DFT results

formula  symmetry  method  result
calcium-ferrite-type Cr2NaO4  -  PBE+U  unit cell volume (28 atoms) 289.5 Å³
CdS  R3m, rhombohedral  LDA  unit cell volume (hexagonal axes, Z = 9) 439.5 Å³
Pd5Pt6Ga  Immm  r2SCAN  unit cell volume (Z = 2) 359.5 Å³; volume per atom 14.98 Å³
Br2CaClPb2Sb  P4/mmm, tetragonal  r²SCAN+SOC  conventional cell volume (7 atoms) 238.7 Å³